{"formula": "Y2CuO2I3", "sg": "Pm", "xc": "r2SCAN+rVV10", "total magnetic moment [μB/formula unit]": 0.00}